Calculated properties

Q: What does SevenNet-0 (machine-learned potential) give for CaIn5O8 (space group F-43m)?
A: The conventional cell volume (56 atoms) is 827.1 Å³.

Q: What does r²SCAN give for SrPd4P3 (space group P4/mmm)?
A: The volume of the unit cell is 133.8 Å³, the number of formula units Z is 1 and the volume per atom is 16.73 Å³.

Q: What does r2SCAN+U give for Na2CaLa2V3O13 (space group P2_1/m)?
A: The unit cell volume (42 atoms) is 611.5 Å³.

Q: What does MACE-MPA-0 (machine-learned potential) give for Hf6Sc2In (space group Immm)?
A: The cell volume V (Z = 2) is 400.9 Å³.

Task: estimate the GGA-PBEsol result for BaNiC2 (space group P4/nmm).
Answer: volume of the conventional unit cell (Z = 2) 162.2 Å³

Q: What does PBEsol+SOC give for Rh2Pd3Pt3 (space group C222)?
A: The unit cell volume (Z = 2) is 231.1 Å³.

Task: estimate the r²SCAN result for Hg2Zn2Se3Te (space group Pm) (remark: doubtful: two programs disagree under PBEsol).
Answer: unit cell volume 219.4 Å³ and number of formula units Z 1

Q: What does GGA-PBEsol give for UPdAs2 (space group P4/nmm)?
A: The unit cell volume (8 atoms) is 145.0 Å³.